Calculated properties

When MgInCu (space group P4/nmm) is calculated with rVV10 (remark: doubtful), the DOS near EF (about ±0.2 eV) is 0.343 states/eV per atom. When the point defect Li(Zn) in ordered Hg₀.₅Zn₀.₅Se (space group I4̄2d, no. 122) (in the growth environment that most promotes this defect) is calculated with r²SCAN+rVV10 with HSE06 band edges, the E_form at the VBM (q = +1) is 0.92 eV, the E_form at the VBM (q = 0) is 0.80 eV and the E_form at the VBM (q = -1) is 0.82 eV. When ordered Mg₀.₇₅Zn₀.₂₅Te (space group Cm, no. 8) is calculated with PBEsol, the maximum zone-centre phonon frequency ω_max of the modelled cell is 280.6 cm^-1. We ran r2SCAN on LaGd2Mg3Ir3 (space group Amm2) and found that its average QTAIM charge of La is 1.31 e, its average QTAIM charge of Gd is 1.45 e, its average QTAIM charge of Mg is 1.46 e and its average QTAIM charge of Ir is -2.86 e. When the point defect N(Se) in ordered Cd₀.₅Zn₀.₅Se (space group Cm, no. 8) (2a site, fractional coordinates 0.67, 0, 0.53, growth limit where the defect forms most readily) is calculated with r²SCAN+rVV10 with HSE06 band edges, the formation energy ΔEf with the Fermi level at the center of the bandgap is 2.27 eV. We ran r²SCAN+rVV10 on the (101) facet of AgSb₂F₁₂ (silver(II) hexafluoroantimonate) (space group P1̄, no. 2) (terminated by 2 F, with F beneath) and found that its specific surface energy is 0.20 J/m^2. We ran r²SCAN+U on CrVO₄ (chromium vanadate) (space group C2/m, no. 12) and found that its me* along b is 1.1 mₑ, its electron effective mass at 26° from [101] is 5.2 mₑ and its electron effective mass at 9° from [101̄] is 34 mₑ. We ran rev-vdW-DF2 on Sc₂Pd₂HgAu intermetallic (space group Amm2, no. 38) and found that its average volume per atom is 18.0 A^3/atom. When AgAlSe₂ (silver aluminum selenide) (space group P4₂/m, no. 84) is calculated with r²SCAN+rVV10 shifted to the HSE06 gap, the threshold energy for direct absorption of 1 per micrometer is 3.77 eV, the computed absorption onset energy minus bandgap is 0.51 eV, the threshold energy for direct absorption of 10 per micrometer is 4.29 eV, the direct-transition absorption coefficient α(589 nm) is 0.00 per μm and the ideal solar cell efficiency for a 0.5 μm thick absorber with direct absorption only is 0.3 %. When Ho2Mn12P7 (space group P-6) is calculated with r2SCAN (remark: 4f moments left out), the volume scaling exponent of the magnetic moment is 1.32 and the bulk modulus under hydrostatic loading is 88.9 GPa. When ordered YAgHf₀.₅Zr₀.₅S₄ (space group C2/m, no. 12) is calculated with PBEsol, the electron effective mass is 0.32 mₑ. We ran r2SCAN on CaScAl₂ intermetallic (space group P4/mmm, no. 123) and found that its absorptive part of the interband relative permittivity at 0.5 eV is 8.0, its absorptive part of the interband relative permittivity at 0.75 eV is 16, its absorptive part of the interband relative permittivity at 1 eV is 18, its absorptive part of the interband relative permittivity at 1.25 eV is 17, its absorptive part of the interband relative permittivity at 1.5 eV is 22 and its absorptive part of the interband relative permittivity at 2 eV is 25.